Simulation summary

We ran r²SCAN+U on divanadium pentoxide (V₂O₅) [P4₂/mbc] and found that its magnetization M is 0.00 μ_B/atom.
When intermetallic Y₃Ni₂Ir₇ [R-3m] is calculated with DFT-r2SCAN, the bandgap calculated with spin–orbit coupling (SOC) is 0.00 eV.
We ran DFT-r2SCAN on Ti₂Cr₂C₃ (titanium chromium carbide) [C2/m] and found that its bulk modulus B0 is 197 GPa.
When TiSiTaC₃ [Imm2] is calculated with DFT-PBEsol, the bulk modulus B0 is 280 GPa.
When intermetallic Zr₃Ti₂Pt₃ [P6₃/mcm] is calculated with DFT-r2SCAN, the Zr 4d contribution to N(EF) in states per eV per Zr atom is 0.70, the Ti 3d contribution to N(EF) in states per eV per Ti atom is 0.80 and the Pt 5d contribution to N(EF) in states per eV per Pt atom is 0.15.
When intermetallic La₂Au₆Al [P-3m1] (+1.6% uniaxial strain along [0001], other dimensions held) is calculated with DFT-r2SCAN, the mean NN distance is 2.753 Å, the shortest bond length from Au to its first coordination sphere is 2.626 Å and the longest center-to-vertex distance in the Au coordination polyhedron is 3.411 Å.
When RbAg₂HfBr₈ (rubidium silver hafnium bromide) [P-1] is calculated with r²SCAN+rVV10, the E_f is -1.13 eV atom⁻¹.
When β-manganese(IV) oxide is calculated with r²SCAN+U, the dNN(Mn–O) is 1.88 Å.
When Sc₃SnN (scandium tin nitride) [Cmmm] is calculated with DFT-r2SCAN, the N 2p electron count per atom (filled states) is 4.2 and the nitrogen 2p band centre (filled states only, Fermi level at zero) is -4.55 eV.
We ran DFT-r2SCAN on Ca₂Pd₃ZnAs₄ (calcium palladium zinc arsenide) [P-4m2] and found that its E_f is -0.74 eV atom⁻¹.
We ran DFT-r2SCAN on intermetallic PdInSn [Fmmm] and found that its absorption cross section per unit volume of a small sphere in water from 400 to 700 nm is 14 μm²/μm³ and its absorption cross section per unit volume of a small sphere in water from 700 to 1350 nm is 3.8 μm²/μm³.
When calcium dicarbide (CaC₂) [Immm] is calculated with DFT-r2SCAN, the total (electronic + ionic) dielectric constant is 8.8.
We ran r²SCAN+rVV10 on C₂₀H₂₀F₄N₈O₁₀ [P-1] and found that its N 2p electron count per atom (filled states) is 3.6, its occupied N 2p band center relative to the valence band maximum is -6.06 eV, its F 2p electron count per atom (filled states) is 5.2 and its occupied F 2p band center relative to the valence band maximum is -6.00 eV.
When Zr₂TiSe₆ (zirconium titanium selenide) [C2/m] is calculated with HSE06+SOC, the intrinsic Seebeck coefficient along the direction of highest electrical conductivity at 300 K is 291 uV/K, the intrinsic Seebeck coefficient along the direction of highest electrical conductivity at 600 K is 64 uV/K, the intrinsic Seebeck coefficient along the direction of highest electrical conductivity at 900 K is 11 uV/K, the 300 K undoped thermopower along the axis of second-highest σ is 277 uV/K, the 600 K undoped thermopower along the axis of second-highest σ is 143 uV/K and the 900 K undoped thermopower along the axis of second-highest σ is 102 uV/K.
When MgZn₅S₂Te₄ [Cm] is calculated with PET-OMat-S+D3(BJ) (machine-learned potential), the volume is 25.6 Å³/atom.
We ran strained cells' stresses (r²SCAN+rVV10) on Ag2ZnGeTe4 [Pc] and found that its AMSET input longitudinal modulus is 70 GPa.